DFT results

SiTe [C2, No. 5] by r2SCAN+rVV10 => mean Si Bader volume 17.8 Å^3, mean Te Bader volume 43.9 Å^3
VW2Se4S2 [P3m1, No. 156] by r2SCAN+rVV10 => mean V Bader volume 9.2 Å^3, mean W Bader volume 14.0 Å^3, mean Se Bader volume 24.0 Å^3, mean S Bader volume 24.5 Å^3
Cu2O(SeO4) [C2/c, No. 15] by r2SCAN+U => mean Cu Bader volume 9.8 Å^3, mean Se Bader volume 8.0 Å^3, mean O Bader volume 13.1 Å^3
Cs4Mo5O15(P2O7) [C222_1, No. 20] by r2SCAN => mean Cs Bader volume 37.4 Å^3, mean Mo Bader volume 9.5 Å^3, mean P Bader volume 2.8 Å^3, mean O Bader volume 16.9 Å^3
C10H8Cu2N8 [P2_1/c, No. 14] by r2SCAN+rVV10 => mean Cu Bader volume 13.4 Å^3, mean C Bader volume 10.1 Å^3, mean N Bader volume 13.0 Å^3, mean H Bader volume 6.1 Å^3
C9H14BrNO [Cc, No. 9] by r2SCAN+rVV10 => mean C Bader volume 8.0 Å^3, mean H Bader volume 6.2 Å^3, mean O Bader volume 16.0 Å^3, mean N Bader volume 8.9 Å^3, mean Br Bader volume 35.2 Å^3
YMgRh [Pnma, No. 62] by r2SCAN => mean Y Bader volume 16.6 Å^3, mean Mg Bader volume 7.2 Å^3, mean Rh Bader volume 37.9 Å^3
TmH2Br [R-3m, No. 166] by r2SCAN+rVV10 => mean Tm Bader volume 13.4 Å^3, mean H Bader volume 7.2 Å^3, mean Br Bader volume 31.2 Å^3
RbPuBr3 [Pnma, No. 62] by r2SCAN+U => mean Rb Bader volume 29.0 Å^3, mean Pu Bader volume 25.6 Å^3, mean Br Bader volume 40.5 Å^3
Hf6RuAs2 [P-62m] by r2SCAN => mean Hf Bader volume 16.7 Å^3, mean Ru Bader volume 24.1 Å^3, mean As Bader volume 24.3 Å^3
Ti2NbRh [P4/mmm, No. 123] by r2SCAN => mean Ti Bader volume 10.9 Å^3, mean Nb Bader volume 20.8 Å^3, mean Rh Bader volume 21.2 Å^3
SnTa3S8 [P6_3mc, No. 186] by r2SCAN => mean Sn Bader volume 19.1 Å^3, mean Ta Bader volume 12.2 Å^3, mean S Bader volume 26.7 Å^3
LaNi9In2 [P4/mbm, No. 127] by r2SCAN => mean La Bader volume 19.5 Å^3, mean Ni Bader volume 12.6 Å^3, mean In Bader volume 16.3 Å^3
Ti(HAsO4)2·H2O [P21/c] by r2SCAN+rVV10 => mean Ti Bader volume 6.8 Å^3, mean H Bader volume 1.8 Å^3, mean As Bader volume 7.6 Å^3, mean O Bader volume 15.4 Å^3
anti-ThCr2Si2-type Gd2BiO2 by r2SCAN => mean Gd Bader volume 16.7 Å^3, mean Bi Bader volume 44.7 Å^3, mean O Bader volume 13.1 Å^3
CaLa3Mg2 [P4/mmm, No. 123] by r2SCAN => mean Ca Bader volume 23.0 Å^3, mean La Bader volume 38.9 Å^3, mean Mg Bader volume 31.7 Å^3
Sr2MnTeO6 [I4/m, No. 87] by r2SCAN+U => mean Sr Bader volume 16.2 Å^3, mean Mn Bader volume 9.1 Å^3, mean Te Bader volume 8.3 Å^3, mean O Bader volume 13.4 Å^3
HfTaO3N [P2_1, No. 4] by r2SCAN => mean Hf Bader volume 9.8 Å^3, mean Ta Bader volume 9.3 Å^3, mean O Bader volume 11.7 Å^3, mean N Bader volume 12.6 Å^3
UTe2Cl2 [C2/m, No. 12] by r2SCAN+rVV10 => mean U Bader volume 20.2 Å^3, mean Te Bader volume 38.5 Å^3, mean Cl Bader volume 30.4 Å^3
Ga4B6O15 [R3, No. 146] by r2SCAN => mean Ga Bader volume 6.8 Å^3, mean B Bader volume 1.5 Å^3, mean O Bader volume 14.6 Å^3
C10H12AgN7O3 [P-1, No. 2] by r2SCAN+rVV10 => mean Ag Bader volume 20.6 Å^3, mean C Bader volume 8.9 Å^3, mean O Bader volume 15.7 Å^3, mean N Bader volume 12.4 Å^3, mean H Bader volume 5.5 Å^3
Ba3Zn8In3 [Immm, No. 71] by r2SCAN => mean Ba Bader volume 26.5 Å^3, mean Zn Bader volume 21.5 Å^3, mean In Bader volume 27.9 Å^3
ordered Sr0.2Ca0.8O [C2/m, No. 12] by r2SCAN => mean Sr Bader volume 16.0 Å^3, mean Ca Bader volume 11.9 Å^3, mean O Bader volume 16.2 Å^3
AcCoC2 [Amm2] by r2SCAN => mean Ac Bader volume 22.4 Å^3, mean Co Bader volume 13.5 Å^3, mean C Bader volume 11.3 Å^3